[DFT-PBEsol] W₂CoAl₃ (No. 166): volume of the conventional unit cell (hexagonal axes, 18 atoms) = 242.4 Å³
[r²SCAN+rVV10] Sr₆RhPd (No. 38): volume of the conventional unit cell (16 atoms) = 601.9 Å³, volume per atom = 37.62 Å³
[AM05] ZrAg₃ (No. 194): volume of the conventional unit cell (Z = 2) = 145.5 Å³
[MACE-MPA-0 (machine-learned potential)] Eu₃Pt₄In₄ (No. 217): volume of the conventional unit cell = 562.1 Å³, number of atoms in the cell = 22
[DFT-PBE] orthorhombic PdSi: volume of the conventional unit cell = 120.6 Å³, number of atoms in the cell = 8, volume per atom = 15.07 Å³
[DFT-PBE] TeO₃ (No. 167): volume of the conventional unit cell (hexagonal axes, 24 atoms) = 292.2 Å³, volume per atom = 12.17 Å³
[DFT-PBEsol] Rb₃KThSe₄ (No. 1): volume of the conventional unit cell = 692.3 Å³, number of atoms in the cell = 18
[DFT-r2SCAN] VCo₄₇Ga₁₆ (No. 42): volume of the conventional unit cell = 2952 Å³, number of atoms in the cell = 256
[DFT-r2SCAN] YNbIr2Sb2 (Pmn21): volume of the conventional unit cell = 258.1 Å³, number of formula units Z = 2
[PET-OMat-S (machine-learned potential)] Sc₄CBi₂ (No. 139): volume of the conventional unit cell = 311.0 Å³, number of formula units Z = 2
[DFT-HSE06] Ta₂Cu (No. 69): volume of the conventional unit cell (12 atoms) = 193.6 Å³
[DFT-r2SCAN] Tl₂BaO₂ (No. 166): volume of the conventional unit cell (hexagonal axes) = 346.2 Å³, number of formula units Z = 3
[MACE-MPA-0 (machine-learned potential)] Co14AgRh (Cm): volume of the conventional unit cell = 372.0 Å³, number of atoms in the cell = 32
[DFT-PBE] ordered Ga₀.₅Al₀.₅Ni (No. 225): volume of the conventional unit cell = 195.8 Å³, number of atoms in the cell = 16
[MACE-MPA-0 (machine-learned potential)] Ni₃Pt (No. 139): volume of the conventional unit cell = 97.79 Å³, number of formula units Z = 2
[DFT-HSE06] KLa₂NbO₆ (No. 14): volume of the conventional unit cell (20 atoms) = 315.6 Å³, volume per atom = 15.78 Å³
[r²SCAN+U] LiCrO3 (Pnma): volume of the conventional unit cell = 172.6 Å³, number of formula units Z = 4
[DFT-r2SCAN] CaLaPdPt (No. 38): volume of the conventional unit cell (Z = 2) = 193.1 Å³, volume per atom = 24.14 Å³
[DFT-r2SCAN] Zr₅C₂N₃ (No. 12): volume of the conventional unit cell = 249.7 Å³, number of atoms in the cell = 20
[Stillinger-Weber (force field)] ordered HgSe₀.₅Te₀.₅ (No. 160): volume of the conventional unit cell (hexagonal axes) = 370.0 Å³, number of atoms in the cell = 12, volume per atom = 30.84 Å³
[DFT-r2SCAN] NbWMo₂ (No. 123): volume of the conventional unit cell = 64.84 Å³, number of atoms in the cell = 4
[DFT-PBEsol] Ba₂Cu₂SSe₂ (No. 2) (remark: doubtful: it relaxed to a cell whose proportions differ from the given one's by over 8%): volume of the conventional unit cell = 165.7 Å³, number of formula units Z = 1
[MACE-MPA-0 (machine-learned potential)] RbGaHf2O6 (P4/mmm): volume of the conventional unit cell (Z = 1) = 148.4 Å³
[DFT-PBEsol] Li₂BeGeSe₄ (No. 82): volume of the conventional unit cell (Z = 2) = 342.9 Å³
[DFT-PBEsol] RbHgAlF6 (P312): volume of the conventional unit cell = 158.0 Å³, number of atoms in the cell = 9
[DFT-PBE] GdCoSi₂ (No. 63): volume of the conventional unit cell (16 atoms) = 264.8 Å³
[DFT-r2SCAN] Heusler Co2MnSb (Fm-3m): volume of the conventional unit cell (16 atoms) = 213.2 Å³
[DFT-r2SCAN] Au5Al2Sn2 (P-1): volume of the conventional unit cell (Z = 1) = 189.0 Å³, volume per atom = 21.00 Å³
[DFT-PBEsol] IrGe (P213): volume of the conventional unit cell (Z = 4) = 115.1 Å³
[PET-MAD-S 1.6 (machine-learned potential)] Li₄AuCl₃ (No. 221): volume of the conventional unit cell = 142.4 Å³, number of formula units Z = 1
[DFT-r2SCAN] Sc₃B₂N₅ (No. 119): volume of the conventional unit cell (20 atoms) = 210.9 Å³
[DFT-r2SCAN] Mg₃BeGa₅ (No. 150): volume of the conventional unit cell (Z = 2) = 310.0 Å³